Calculated properties

BiGaO3/BiAl0.5Lu0.5O3 on BiGaO3(001) was studied in a dielectric-dependent hybrid with spin–orbit coupling, where its hole barrier from BiGaO₃ into BiAl₀.₅Lu₀.₅O₃ equals -0.059 eV, its calculated bandgap of BiGaO₃ equals 3.294 eV and its calculated bandgap of BiAl₀.₅Lu₀.₅O₃ equals 3.406 eV. Within a dielectric-dependent hybrid with spin–orbit coupling, the SrHfₓGe₁₋ₓO₃ (x = 0.25)/SrGeO₃ heterojunction, (001) orientation, at the in-plane lattice constant of SrHf₀.₂₅Ge₀.₇₅O₃ is found to have a hole barrier from SrHf₀.₂₅Ge₀.₇₅O₃ into SrGeO₃ of -0.183 eV, a calculated bandgap of SrHf₀.₂₅Ge₀.₇₅O₃ of 4.681 eV and a calculated bandgap of SrGeO₃ of 2.303 eV. Within HSE06 with spin–orbit coupling, the AlₓGa₁₋ₓAs (x = 0.6875)/In₀.₁₈₇₅Al₀.₈₁₂₅As₀.₁₈₇₅P₀.₈₁₂₅ heterojunction, (001) orientation, at the in-plane lattice constant of GaAs is found to have a hole barrier from Al₀.₆₈₇₅Ga₀.₃₁₂₅As into In₀.₁₈₇₅Al₀.₈₁₂₅As₀.₁₈₇₅P₀.₈₁₂₅ of 0.418 eV, a calculated bandgap of Al₀.₆₈₇₅Ga₀.₃₁₂₅As of 1.954 eV and a calculated bandgap of In₀.₁₈₇₅Al₀.₈₁₂₅As₀.₁₈₇₅P₀.₈₁₂₅ of 1.992 eV. the Zn₀.₃₁₂₅Mg₀.₆₈₇₅S₀.₆₂₅Se₀.₃₇₅/GaAs₀.₂₅P₀.₆₂₅Sb₀.₁₂₅ heterojunction, (110) orientation, at the in-plane lattice constant of Ge was studied in HSE06 with spin–orbit coupling, where its hole barrier from Zn₀.₃₁₂₅Mg₀.₆₈₇₅S₀.₆₂₅Se₀.₃₇₅ into GaAs₀.₂₅P₀.₆₂₅Sb₀.₁₂₅ equals -1.854 eV, its calculated bandgap of Zn₀.₃₁₂₅Mg₀.₆₈₇₅S₀.₆₂₅Se₀.₃₇₅ equals 3.506 eV and its calculated bandgap of GaAs₀.₂₅P₀.₆₂₅Sb₀.₁₂₅ equals 1.558 eV. Within a dielectric-dependent hybrid with spin–orbit coupling, the SrTiO₃/K₀.₅Ag₀.₅Ta₀.₅Nb₀.₅O₃ heterojunction, (001) orientation, at the in-plane lattice constant of SrTiO₃ is found to have a hole barrier from SrTiO₃ into K₀.₅Ag₀.₅Ta₀.₅Nb₀.₅O₃ of -0.129 eV, a calculated bandgap of SrTiO₃ of 3.447 eV and a calculated bandgap of K₀.₅Ag₀.₅Ta₀.₅Nb₀.₅O₃ of 2.999 eV. ZnO/Mg0.3125Zn0.6875O on GaN(0001) was studied in HSE06 with spin–orbit coupling (remark: this method failed a lab check: barrier for holes), where its hole barrier from ZnO into Mg₀.₃₁₂₅Zn₀.₆₈₇₅O equals 0.265 eV. Within a dielectric-dependent hybrid with spin–orbit coupling, the LaScₓY₁₋ₓO₃ (x = 0.25)/BaₓPb₁₋ₓHfO₃ (x = 0.5) heterojunction, (001) orientation, at the in-plane lattice constant of Ba₀.₅Pb₀.₅HfO₃ is found to have a hole barrier from LaSc₀.₂₅Y₀.₇₅O₃ into Ba₀.₅Pb₀.₅HfO₃ of -0.326 eV, a calculated bandgap of LaSc₀.₂₅Y₀.₇₅O₃ of 6.676 eV and a calculated bandgap of Ba₀.₅Pb₀.₅HfO₃ of 4.485 eV. AlSb/InP0.3125Sb0.6875 on InAs0.5625Sb0.4375(001) was studied in HSE06 with spin–orbit coupling, where its hole barrier from AlSb into InP₀.₃₁₂₅Sb₀.₆₈₇₅ equals -0.250 eV and its calculated bandgap of AlSb equals 1.32 eV. Within HSE06 with spin–orbit coupling, the InₓAl₁₋ₓN (x = 0.125)/AlₓGa₁₋ₓN (x = 0.4375) heterojunction, (0001) orientation, at the in-plane lattice constant of AlN (remark: this method failed a lab check: barrier for holes) is found to have a hole barrier from In₀.₁₂₅Al₀.₈₇₅N into Al₀.₄₃₇₅Ga₀.₅₆₂₅N of -0.143 eV. Within a dielectric-dependent hybrid with spin–orbit coupling, the β-(InₓGa₁₋ₓ)₂O₃ (x = 0.125)/β-(AlₓGa₁₋ₓ)₂O₃ (x = 0.125) heterojunction, (001) orientation, at the in-plane lattice constant of β-In₀.₂₅Ga₁.₇₅O₃ (remark: this method failed a lab check: barrier for holes) is found to have a hole barrier from β-In₀.₂₅Ga₁.₇₅O₃ into β-Al₀.₂₅Ga₁.₇₅O₃ of -0.065 eV. Within a dielectric-dependent hybrid with spin–orbit coupling, the LaScO₃/KTaₓSb₁₋ₓO₃ (x = 0.5) heterojunction, (001) orientation, at the in-plane lattice constant of KTa₀.₅Sb₀.₅O₃ is found to have a hole barrier from LaScO₃ into KTa₀.₅Sb₀.₅O₃ of 0.496 eV, a calculated bandgap of LaScO₃ of 6.206 eV and a calculated bandgap of KTa₀.₅Sb₀.₅O₃ of 5.050 eV. Within a dielectric-dependent hybrid with spin–orbit coupling, the β-Al₀.₂₅In₀.₂₅Ga₁.₅O₃/β-AlₓIn₁₋ₓGaO₃ (x = 0.5) heterojunction, (2̄01) orientation, at the in-plane lattice constant of β-Al₀.₅In₀.₅GaO₃ (remark: this method failed a lab check: barrier for holes) is found to have a hole barrier from β-Al₀.₂₅In₀.₂₅Ga₁.₅O₃ into β-Al₀.₅In₀.₅GaO₃ of -0.230 eV. Within HSE06 with spin–orbit coupling, the AlₓGa₁₋ₓN (x = 0.9375)/AlₓGa₁₋ₓN (x = 0.4375) heterojunction, (0001) orientation, at the in-plane lattice constant of GaN (remark: this method failed a lab check: barrier for holes) is found to have a hole barrier from Al₀.₉₃₇₅Ga₀.₀₆₂₅N into Al₀.₄₃₇₅Ga₀.₅₆₂₅N of -0.196 eV. In0.0625Al0.9375N/Al0.75Ga0.25N on GaN(0001) was studied in HSE06 with spin–orbit coupling (remark: this method failed a lab check: barrier for holes), where its hole barrier from In₀.₀₆₂₅Al₀.₉₃₇₅N into Al₀.₇₅Ga₀.₂₅N equals -0.120 eV. Within HSE06 with spin–orbit coupling, Mg0.1875Zn0.8125O/ZnO on GaN(0001) (remark: this method failed a lab check: barrier for holes) is found to have a hole barrier from Mg₀.₁₈₇₅Zn₀.₈₁₂₅O into ZnO of -0.139 eV. the β-Al₁.₂₅In₀.₂₅Ga₀.₅O₃/β-(AlₓGa₁₋ₓ)₂O₃ (x = 0.625) heterojunction, (010) orientation, at the in-plane lattice constant of β-Ga₂O₃ was studied in a dielectric-dependent hybrid with spin–orbit coupling (remark: this method failed a lab check: barrier for holes), where its hole barrier from β-Al₁.₂₅In₀.₂₅Ga₀.₅O₃ into β-Al₁.₂₅Ga₀.₇₅O₃ equals -0.072 eV. the PbTiO₃/KTaₓNb₁₋ₓO₃ (x = 0.5) heterojunction, (001) orientation, at the in-plane lattice constant of SrTiO₃ was studied in a dielectric-dependent hybrid with spin–orbit coupling, where its hole barrier from PbTiO₃ into KTa₀.₅Nb₀.₅O₃ equals 1.212 eV, its calculated bandgap of PbTiO₃ equals 2.410 eV and its calculated bandgap of KTa₀.₅Nb₀.₅O₃ equals 3.378 eV. Within HSE06 with spin–orbit coupling, In0.0625Al0.9375P0.4375Sb0.5625/InP on InP(001) is found to have a hole barrier from In₀.₀₆₂₅Al₀.₉₃₇₅P₀.₄₃₇₅Sb₀.₅₆₂₅ into InP of 0.411 eV, a calculated bandgap of In₀.₀₆₂₅Al₀.₉₃₇₅P₀.₄₃₇₅Sb₀.₅₆₂₅ of 1.432 eV and a calculated bandgap of InP of 1.384 eV. Within a dielectric-dependent hybrid with spin–orbit coupling, the BaSnₓTi₁₋ₓO₃ (x = 0.5)/LaScO₃ heterojunction, (001) orientation, at the in-plane lattice constant of BaSn₀.₅Ti₀.₅O₃ is found to have a hole barrier from BaSn₀.₅Ti₀.₅O₃ into LaScO₃ of -0.196 eV, a calculated bandgap of BaSn₀.₅Ti₀.₅O₃ of 4.799 eV and a calculated bandgap of LaScO₃ of 6.160 eV. the MgₓZn₁₋ₓO (x = 0.25)/Mg₀.₁₂₅Cd₀.₁₂₅Zn₀.₇₅O heterojunction, (101̄0) orientation, at the in-plane lattice constant of GaN was studied in HSE06 with spin–orbit coupling (remark: this method failed a lab check: barrier for holes), where its hole barrier from Mg₀.₂₅Zn₀.₇₅O into Mg₀.₁₂₅Cd₀.₁₂₅Zn₀.₇₅O equals -0.185 eV. β-Ga2O3/β-Al0.25In0.25Ga1.5O3 on β-Ga2O3(001) was studied in a dielectric-dependent hybrid with spin–orbit coupling (remark: this method failed a lab check: barrier for holes), where its hole barrier from β-Ga₂O₃ into β-Al₀.₂₅In₀.₂₅Ga₁.₅O₃ equals -0.007 eV. Within a dielectric-dependent hybrid with spin–orbit coupling, the SrTiO₃/CaZrₓHf₁₋ₓO₃ (x = 0.75) heterojunction, (001) orientation, at the in-plane lattice constant of SrTiO₃ is found to have a hole barrier from SrTiO₃ into CaZr₀.₇₅Hf₀.₂₅O₃ of 0.644 eV, a calculated bandgap of SrTiO₃ of 3.447 eV and a calculated bandgap of CaZr₀.₇₅Hf₀.₂₅O₃ of 6.301 eV. the InP/MgS₁₋ₓSeₓ (x = 0.375) heterojunction, (110) orientation, at the in-plane lattice constant of InP was studied in HSE06 with spin–orbit coupling, where its hole barrier from InP into MgS₀.₆₂₅Se₀.₃₇₅ equals 1.447 eV, its calculated bandgap of InP equals 1.384 eV and its calculated bandgap of MgS₀.₆₂₅Se₀.₃₇₅ equals 3.582 eV. Within a dielectric-dependent hybrid with spin–orbit coupling, CaHfO3/PbTiO3 on SrTiO3(001) is found to have a hole barrier from CaHfO₃ into PbTiO₃ of -1.426 eV, a calculated bandgap of CaHfO₃ of 6.712 eV and a calculated bandgap of PbTiO₃ of 2.410 eV. Within a dielectric-dependent hybrid with spin–orbit coupling, the NaTaO₃/KTaₓSb₁₋ₓO₃ (x = 0.25) heterojunction, (001) orientation, at the in-plane lattice constant of NaTaO₃ is found to have a hole barrier from NaTaO₃ into KTa₀.₂₅Sb₀.₇₅O₃ of 0.355 eV, a calculated bandgap of NaTaO₃ of 4.48 eV and a calculated bandgap of KTa₀.₂₅Sb₀.₇₅O₃ of 3.73 eV. Within HSE06 with spin–orbit coupling, the AlₓGa₁₋ₓN (x = 0.8125)/AlₓGa₁₋ₓN (x = 0.3125) heterojunction, (0001) orientation, at the in-plane lattice constant of AlN (remark: this method failed a lab check: barrier for holes) is found to have a hole barrier from Al₀.₈₁₂₅Ga₀.₁₈₇₅N into Al₀.₃₁₂₅Ga₀.₆₈₇₅N of -0.524 eV. the AlₓGa₁₋ₓN (x = 0.0625)/AlₓGa₁₋ₓN (x = 0.75) heterojunction, (0001) orientation, at the in-plane lattice constant of GaN was studied in HSE06 with spin–orbit coupling (remark: this method failed a lab check: barrier for holes), where its hole barrier from Al₀.₀₆₂₅Ga₀.₉₃₇₅N into Al₀.₇₅Ga₀.₂₅N equals 0.365 eV. the BaZrₓTi₁₋ₓO₃ (x = 0.5)/BaₓSr₁₋ₓZrO₃ (x = 0.5) heterojunction, (001) orientation, at the in-plane lattice constant of Ba₀.₅Sr₀.₅ZrO₃ was studied in a dielectric-dependent hybrid with spin–orbit coupling, where its hole barrier from BaZr₀.₅Ti₀.₅O₃ into Ba₀.₅Sr₀.₅ZrO₃ equals 0.500 eV, its calculated bandgap of BaZr₀.₅Ti₀.₅O₃ equals 3.980 eV and its calculated bandgap of Ba₀.₅Sr₀.₅ZrO₃ equals 5.496 eV. K0.5Na0.5TaO3/KNbO3 on K0.5Na0.5TaO3(001) was studied in a dielectric-dependent hybrid with spin–orbit coupling, where its hole barrier from K₀.₅Na₀.₅TaO₃ into KNbO₃ equals -0.188 eV, its calculated bandgap of K₀.₅Na₀.₅TaO₃ equals 3.95 eV and its calculated bandgap of KNbO₃ equals 2.96 eV. Within a dielectric-dependent hybrid with spin–orbit coupling, the β-(AlₓGa₁₋ₓ)₂O₃ (x = 0.125)/β-Al₀.₇₅In₀.₅Ga₀.₇₅O₃ heterojunction, (001) orientation, at the in-plane lattice constant of β-Ga₂O₃ (remark: this method failed a lab check: barrier for holes) is found to have a hole barrier from β-Al₀.₂₅Ga₁.₇₅O₃ into β-Al₀.₇₅In₀.₅Ga₀.₇₅O₃ of -0.116 eV. β-Al0.5Ga1.5O3/β-Al0.25In0.25Ga1.5O3 on β-Al0.25In0.25Ga1.5O3(010) was studied in a dielectric-dependent hybrid with spin–orbit coupling (remark: this method failed a lab check: barrier for holes), where its hole barrier from β-Al₀.₅Ga₁.₅O₃ into β-Al₀.₂₅In₀.₂₅Ga₁.₅O₃ equals 0.078 eV. Within HSE06 with spin–orbit coupling, the Si₁₋ₓGeₓ (x = 0.96875)/AlAs₁₋ₓSbₓ (x = 0.25) heterojunction, (110) orientation, at the in-plane lattice constant of Ge is found to have a hole barrier from Si₀.₀₃₁₂₅Ge₀.₉₆₈₇₅ into AlAs₀.₇₅Sb₀.₂₅ of 0.733 eV, a calculated bandgap of Si₀.₀₃₁₂₅Ge₀.₉₆₈₇₅ of 0.724 eV and a calculated bandgap of AlAs₀.₇₅Sb₀.₂₅ of 1.260 eV.